Simulation summary

Sn3SSe5 (space group R3) by rVV10 => formation energy -0.33 eV per atom
ordered Hg0.75Zn0.25Se0.5Te0.5 (space group R3m) by r2SCAN+SOC => formation energy -0.32 eV per atom
TlInCr2O8·2H2O (space group C2/m) by r2SCAN => formation energy -1.52 eV per atom
PuEr2Cs3S6 (space group C2/m) by r2SCAN+rVV10 => formation energy -2.10 eV per atom
AuAgCs4I2 (space group P2/m) by r2SCAN+rVV10 => formation energy -0.87 eV per atom
PdRh9V2 (space group P4/mmm) by r2SCAN => formation energy -0.27 eV per atom
Ga2CdSe2Te2 (space group C2) by r2SCAN => formation energy -0.60 eV per atom
Cu2SnSiP4 (space group Ama2) by N12 (remark: doubtful: it includes the strain energy of another functional's geometry) => formation energy -0.03 eV per atom
Ge3MoSe6 (space group P1) by r2SCAN+rVV10 => formation energy -0.39 eV per atom
MgCo4O8 (space group R3m) by r2SCAN+U => formation energy -1.30 eV per atom
Bi2SnHg (space group Pm-3m) by HSE06 (remark: doubtful: it includes the strain energy of another functional's geometry) => formation energy 0.16 eV per atom
Pb3SnO4 (space group I4mm) by HSE06 => formation energy -1.11 eV per atom
Zr2MgRb2Se6 (space group C2/m) by r2SCAN+rVV10 => formation energy -1.58 eV per atom
ZnRh2Mo (space group P4/mmm) by HSE06 => formation energy -0.40 eV per atom
Sn4Pd3NiCa2 (space group P-4m2) by r2SCAN => formation energy -0.61 eV per atom
Sc2SiC (space group C2/c) by r2SCAN => formation energy -0.65 eV per atom